With r²SCAN, we obtain for PbTiO3 (space group R-3c) a shear modulus of 88.2 GPa, a Young's modulus of 229 GPa, a Poisson ratio of 0.30, a density of 8.26 g/cm³, a hydrostatic bulk modulus of 192 GPa and a universal anisotropy index of 0.26. Measurements on PbTiO3 (P4mm) find a Young's modulus of 81 GPa (298 K). Measurements on PbTiO3 (macedonite, tetragonal perovskite, P4mm) find a density of 7.82 g/cm³. Measurements on PbTiO3 (tetragonal perovskite, P4mm) find a Poisson's ratio of 0.2 and a bulk modulus of 85.7 GPa (X-ray diffraction).
Calculations on the potassium silver platinum fluoride KAgPtF6 (space group P-31c) with r²SCAN yield an electron mass (in the ab plane) of 2.1 m_e and an electron mass (along c) of 1.8 m_e.
Calculations on Pt2ZrS2Te4 (space group P3m1) (+1.5% equibiaxial strain in (0001)) with LDA yield a density of states within about 0.2 eV of the Fermi level of 0.413 states/eV per atom, an energy relative to the unstrained cell of 4.760 meV/atom and a mean in-plane stress, positive in tension of 2.286 GPa.
With r2SCAN+rVV10, we obtain for C8H14O5 (space group P21) a distance to the next valence band of 0.04 eV.
Calculations on the lanthanum platinum phosphide LaPtP (space group P-6m2) with HSE yield a computed band gap with spin-orbit coupling of 0.00 eV.
Calculations on Cl on Se's site next to In on Zn's site in zinc-blende ZnSe (space group F-43m) with HSE yield a net spin moment (charge +2) of 0 μB and a net spin moment (charge 0) of 0 μB.
Calculations on the vanadium molybdenum germanide V2MoGe (space group P42/mmc) with r²SCAN yield a field gradient Vzz (V) of -1.16 ×10²¹ V/m², a field gradient's asymmetry (V) of 0.31, a quadrupole coupling size (V) of 1.46 MHz, a highest NQR line (V) of 0.309 MHz, a field gradient Vzz (Mo) of 4.51 ×10²¹ V/m² and a field gradient's asymmetry (Mo) of 0.00.
Calculations on the potassium gadolinium molybdenum oxide KGdMo2O8 (space group P-1) with HSE yield an electronic permittivity of 3.43, a refractive index of 1.85, a birefringence of 0.089, a reflectance below the gap of 0.089 and an electronic polarisability of 18.5 Å³ per formula unit.